DFT results

We ran r²SCAN+rVV10 on CH9P2O2N (P1) and found that its net magnetic moment is 0.00 μB per formula unit.
We ran r2SCAN on Li2PbGeS4 (I-42m) and found that its net magnetic moment is 0.00 μB per formula unit.
We ran PBE+U on GdRuSn$_{4}$ (I4/mcm, no. 140) and found that its net magnetic moment is 0.00 μB per formula unit.
We ran r²SCAN+rVV10 on KTlIn$_{2}$TeSe$_{3}$ (P2$_{1}$, no. 4) and found that its net magnetic moment is 0.00 μB per formula unit.
We ran r2SCAN on Na$_{2}$GaNb$_{2}$N$_{5}$ (P3m1, no. 156) and found that its net magnetic moment is 0.00 μB per formula unit.
We ran r2SCAN on BaGa$_{2}$MoS$_{6}$ (P-1, no. 2) and found that its net magnetic moment is 0.00 μB per formula unit.
We ran r²SCANh on InHf2SbO8 (P2) and found that its net magnetic moment is 0.00 μB per formula unit.
When CrFeB4 (P6/mmm) is calculated with HSE06 (remark: doubtful: it relaxed to a cell whose proportions differ from the given one's by over 8%; another spin order may be lower), the net magnetic moment is 5.84 μB per formula unit.
We ran r²SCAN+rVV10 on K$_{2}$Pt (Fm-3m, no. 225) and found that its net magnetic moment is 0.00 μB per formula unit.
We ran HSE06 on Rb2TiO3 (Cmce) and found that its net magnetic moment is 0.00 μB per formula unit.
When SrMnGe2 (P21/m) is calculated with r2SCAN, the net magnetic moment is 0.00 μB per formula unit.
When Fe2MoO6 (Pbcn) is calculated with r²SCAN+U, the net magnetic moment is 0.00 μB per formula unit.